DFT results

Crystal  Symmetry  System  Method  Remark  Formation energy with Fermi level in mid gap [eV]
In7GaO12  C2/c, #15  O_{i}, optimal growth conditions for forming the defect  r2SCAN with HSE06 band edges  further charges may be stable  2.77
Bi14Mo5O36  C2, #5  H_{i}, optimal growth conditions for forming the defect  r2SCAN with HSE06 band edges  further charges may be stable  0.29
antifluorite Na2S  -  Ce_{Na}, optimal growth conditions for forming the defect  r2SCAN with HSE06 band edges  further charges may be stable  -0.15
LaAs2P3  P21/m, #11  N_{P}, 2e site at (0.28, 0.25, 0.93), most favorable growth conditions for the defect  r2SCAN with HSE06 band edges  -  1.38
Na2Ca3B5O8(SO4)2(OH)2Cl  C2/c, #15  V_{O}, 8f site at (0.22, 0.03, 0.39), most favorable growth conditions for the defect  r2SCAN with HSE06 band edges  further charges may be stable  2.11
Sm2O2(CN2)  P-3m1, #164  Zr_{Sm}, optimal growth conditions for forming the defect  r2SCAN with HSE06 band edges  -  0.52
InAlP2  I-42d, #122  P_{i}, optimal growth conditions for forming the defect  r2SCAN with HSE06 band edges  further charges may be stable  3.22
alpha-AlF3  R-3c  Mg on Al's site, in the growth that favours it most  r2SCAN with HSE06 band edges  further charges may be stable  -0.98
SrZr(PO4)2  P-1, #2  Sr_{i}, optimal growth conditions for forming the defect  r2SCAN with HSE06 band edges  further charges may be stable  1.52
CsPrS2  R-3m, #166  Cs_{Pr}, optimal growth conditions for forming the defect  r2SCAN+rVV10 with HSE06 band edges  further charges may be stable  1.73
Ba2CaC6O6N6  R-3, #148  F_{O}, atomic chemical potentials pinned by the products of host decomposition  r2SCAN with HSE06 band edges  further charges may be stable  2.43
Y3O4Br  Cmcm, #63  Cl_{O}, 4c site (0, 0.57, 0.25), most favorable growth conditions for this defect  r2SCAN with HSE06 band edges  further charges may be stable  -0.58
Ca2SiS4  Pnma  V on Ca's site, site 4c at 0.23 0.25 0.48, in the growth that favours it most  r2SCAN with HSE06 band edges  -  0.77
MgHgZn2S4  I-42m, #121  Li_{Zn}, optimal growth conditions for forming the defect  r2SCAN with HSE06 band edges  -  0.15
RuPS  P21/c, #14  Cl_{S}, optimal growth conditions for forming the defect  r2SCAN with HSE06 band edges  -  1.56
Rb3AuGe4  Pmmn, #59  In_{Ge}, 4e site at (0.25, 0.64, 0.17), most favorable growth conditions for the defect  r2SCAN with HSE06 band edges  -  0.57
Ag2ZnIn2S5  Cm, #8  F_{S}, Wyckoff site 2a, (x, y, z) = (0.71, 0, 0.47), atomic chemical potentials minimizing the defect formation energy  r2SCAN with HSE06 band edges  -  0.96
chalcopyrite MgSnSb2  -  Mg_{Sn}, optimal growth conditions for forming the defect  r2SCAN+rVV10 with HSE06 band edges  further charges may be stable  1.01
Cs5Nb2S4Cl9  Immm, #71  Se_{Cl}, Wyckoff 8l, (x, y, z) = (0, 0.25, 0.13), allowed chemical potentials minimizing the defect's ΔHf  r2SCAN+rVV10 with HSE06 band edges  further charges may be stable  0.90
Zn3Se2S  Cc, #9  F_{S}, optimal growth conditions for forming the defect  r2SCAN with HSE06 band edges  -  1.04
Cs2HfF6  P-3m1, #164  V_{F}, optimal growth conditions for forming the defect  r2SCAN with HSE06 band edges  -  -1.11
MgSiAsP  Cc, #9  C_{As}, optimal growth conditions for forming the defect  r2SCAN with HSE06 band edges  further charges may be stable  2.35
AgBi2Se3Cl  P21/m  Pb on Bi's site, site 2e at 0.19 0.25 0.93, in the growth that favours it most  r2SCAN+rVV10 with HSE06 band edges  -  0.35
Sr6Y2Al4O15  C2, #5  Li_{Sr}, Wyckoff site 2a, (x, y, z) = (0, 0, 0), atomic chemical potentials minimizing the defect formation energy  r2SCAN with HSE06 band edges  further charges may be stable  0.28